melt-quenched amorphous O63.64La18.18Si18.18, ytterbium atom occupying a lanthanum site by DFT-HSE06 (remark: this method failed its lab check; a learned potential made the glass; the carrier often lies away from the defect) -> σ of ε(+1/0) − E_VBM over sites 0.25 eV
melt-quenched amorphous O45.45Si36.36N18.18, oxygen interstitial by DFT-HSE06 (remark: this method failed its lab check in oxides; a learned potential made the glass; HSE06 spreads holes too much in silica) -> σ of ε(+1/0) − E_VBM over sites 0.42 eV, σ of ε(0/-1) − E_VBM over sites 1.32 eV, σ of ε(-1/-2) − E_VBM over sites 0.36 eV, σ of ε(0/-2) − E_VBM over sites 0.79 eV
amorphous ZrO2, Sr on Zr's site by DFT-HSE06 (remark: this method failed its lab check; a learned potential made the glass; the carrier often lies away from the defect) -> σ of ε(-1/-2) − E_VBM over sites 0.16 eV
melt-quenched amorphous O66.67Sn33.33, copper interstitial by DFT-HSE06 (remark: this method failed its lab check; a learned potential made the glass; often metastable) -> σ of ε(+2/+1) − E_VBM over sites 0.14 eV
amorphous InGaZnO4, N at an interstitial site by DFT-HSE06 (remark: this method failed its lab check; a learned potential made the glass) -> σ of ε(+1/0) − E_VBM over sites 0.29 eV, σ of ε(0/-1) − E_VBM over sites 0.46 eV, σ of ε(+1/-1) − E_VBM over sites 0.23 eV
melt-quenched amorphous O66.67Hf33.33, tellurium atom occupying a hafnium site by DFT-HSE06 (remark: this method failed its lab check; a learned potential made the glass) -> σ of ε(+2/+1) − E_VBM over sites 0.32 eV, σ of ε(+1/0) − E_VBM over sites 0.16 eV, σ of ε(0/-1) − E_VBM over sites 0.50 eV, σ of ε(+2/0) − E_VBM over sites 0.23 eV
melt-quenched amorphous O66.67Hf16.67Si16.67, molybdenum atom occupying a hafnium site by DFT-HSE06 (remark: this method failed its lab check; a learned potential made the glass) -> σ of ε(+2/+1) − E_VBM over sites 0.40 eV, σ of ε(+1/0) − E_VBM over sites 0.21 eV, σ of ε(0/-1) − E_VBM over sites 0.22 eV
melt-quenched amorphous O66.67Te33.33, carbon atom occupying an oxygen site by DFT-HSE06 (remark: this method failed its lab check; a learned potential made the glass; the carrier often lies away from the defect) -> σ of ε(+2/+1) − E_VBM over sites 0.42 eV, σ of ε(+1/0) − E_VBM over sites 0.26 eV, σ of ε(0/-1) − E_VBM over sites 0.30 eV, σ of ε(-1/-2) − E_VBM over sites 0.17 eV
melt-quenched amorphous O63.64Zr18.18Al18.18, copper interstitial by DFT-HSE06 (remark: this method failed its lab check; a learned potential made the glass; the carrier often lies away from the defect) -> σ of ε(+1/0) − E_VBM over sites 0.14 eV
melt-quenched amorphous O62.5Al25Hf12.5, magnesium atom occupying a hafnium site by DFT-HSE06 (remark: this method failed its lab check; a learned potential made the glass) -> σ of ε(0/-1) − E_VBM over sites 0.32 eV, σ of ε(-1/-2) − E_VBM over sites 0.25 eV, σ of ε(0/-2) − E_VBM over sites 0.24 eV
melt-quenched amorphous O71.43Ta28.57, magnesium atom occupying a tantalum site by DFT-HSE06 (remark: this method failed its lab check; a learned potential made the glass) -> σ of ε(-1/-2) − E_VBM over sites 0.28 eV, σ of ε(-2/-3) − E_VBM over sites 0.14 eV, σ of ε(-1/-3) − E_VBM over sites 0.20 eV
melt-quenched amorphous O60La40, nickel atom occupying a lanthanum site by DFT-HSE06 (remark: this method failed its lab check; a learned potential made the glass) -> σ of ε(+1/0) − E_VBM over sites 0.36 eV, σ of ε(0/-1) − E_VBM over sites 0.20 eV, σ of ε(-1/-2) − E_VBM over sites 0.38 eV, σ of ε(+1/-1) − E_VBM over sites 0.15 eV